Computed values

r2SCAN meta-GGA gives Rh2Pd2Pt (space group Cmcm) a total spin moment of 0.00 μB/formula unit. r2SCAN meta-GGA gives AlSbO4 (space group Cmmm) a magnetic moment of 0.00 μB per formula unit. r2SCAN meta-GGA predicts that Nd8CdS9F8 (space group I4/mmm) (remark: 4f moments left out) has a total spin moment of 0.00 μB per formula unit. r2SCAN meta-GGA predicts that Au5Sb7 (space group P-3m1) has a total spin moment of 0.00 μB per formula unit.